1. KSc₂F₇ (Cmmm), Vac_F defect, site 8q at 0.19 0.14 0.5: r2SCAN with HSE06 band edges (remark: further charges may be stable) zero phonon line (hole capture at charge 0) 7.23 eV, relaxation energy (hole capture at charge 0) 2.05 eV, mean phonon energy (hole capture at charge 0) 46 meV, lower bound on the Huang Rhys factor (hole capture at charge 0) 44.4, emission peak if radiative (hole capture at charge 0) 5.18 eV
2. NpAsTe (P4/nmm), +1% uniaxial strain along [001]: r2SCAN volume 25.8 Å³ per atom
3. Hg₂Cd₄SeTe₅ (P3m1): SOGGA energy of formation -0.26 eV per atom
4. amorphous La85Al15 oxide: r2SCAN+rVV10 (remark: a learned potential made the glass) Cahill-Pohl minimum thermal conductivity at 300 K 0.71 W/(m K), Cahill-Pohl minimum thermal conductivity at high temperature 0.76 W/(m K), longitudinal speed of sound 4.42 km/s, transverse speed of sound 2.24 km/s